With DFT (PBEsol), we obtain for monoclinic Fe1 Ge1 Zr2 (P21/m, #11) a unit-cell volume of 138.7 Å³, a number of atoms in the cell of 8 and a volume per atom of 17.34 Å³.
Calculations on TiW3 (Cmmm) with EAM (force field) yield a unit-cell volume of 130.2 Å³ and a number of atoms in the cell of 8.
With DFT (PBEsol), we obtain for cubic As1 Co1 Ru1 (F-43m, #216) a unit-cell volume (12 atoms) of 168.0 Å³.
Calculations on SmNiGa (Pnma) with r2SCAN meta-GGA yield a unit-cell volume of 221.4 Å³ and a number of formula units Z of 4.
With r2SCAN meta-GGA, we obtain for hexagonal B6 Co5 Ti7 (P6/mmm, #191) a unit-cell volume of 194.9 Å³ and a number of atoms in the cell of 18.
With r2SCAN+U, we obtain for MgMn2O4 (Imma) a unit-cell volume of 297.6 Å³, a number of atoms in the cell of 28 and a volume per atom of 10.63 Å³.
Calculations on tetragonal K2 Nb1 Se6 Ta1 (P4/mmm, #123) with WC yield a unit-cell volume of 261.4 Å³ and a number of formula units Z of 1.
Calculations on Ti2CO (I41/amd) with SevenNet-0 (machine-learned potential) yield a unit-cell volume of 159.2 Å³ and a number of atoms in the cell of 16.
Calculations on monoclinic cadmium telluride (CdTe) (C2, #5) with DFT (PBEsol) yield a unit-cell volume of 363.8 Å³ and a number of formula units Z of 6.
With r2SCAN meta-GGA, we obtain for orthorhombic Pt4 Rb1 Tl1 (Cmmm, #65) a unit-cell volume of 270.1 Å³ and a number of atoms in the cell of 12.
With r2SCAN+rVV10, we obtain for triclinic Au2 O5 Pb1 (P1, #1) a unit-cell volume of 1154 Å³ and a number of formula units Z of 10.
With r2SCAN meta-GGA, we obtain for rhombohedral Ir1 O12 Y6 (R-3, #148) a unit-cell volume (hexagonal axes, 57 atoms) of 770.2 Å³.
Calculations on rhombohedral Co3 Hf2 Mn1 (R-3m, #166) with DFT (PBEsol) yield a unit-cell volume (hexagonal axes, 18 atoms) of 237.1 Å³ and a volume per atom of 13.17 Å³.
With r2SCAN meta-GGA, we obtain for tetragonal Ca1 Ga6 Ir1 (P4/mmm, #123) a unit-cell volume (8 atoms) of 149.1 Å³.
With r2SCAN meta-GGA, we obtain for InGaB2Sb4 (Amm2) a unit-cell volume of 393.4 Å³, a number of atoms in the cell of 16 and a volume per atom of 24.59 Å³.
With r2SCAN meta-GGA, we obtain for RhO2 (P42/mnm) a unit-cell volume of 62.13 Å³ and a number of atoms in the cell of 6.